r²SCAN run on HfW₂C₂ in R3̄m, Cu at infinite dilution finished: heat of solution of Cu = 2.08 eV, heat of solution of Cu at saturation = 2.08 eV, change of volume by one atom of Cu = -0.2 Å³, excess of the heat at saturation over that from the element = 0.00 eV
r²SCAN run on Co2FeN3 in Imm2, dilute Cu solute finished: heat of solution of Cu = 1.06 eV, heat of solution of Cu at saturation = 1.06 eV, change of volume by one atom of Cu = 2.5 Å³, excess of the heat at saturation over that from the element = 0.00 eV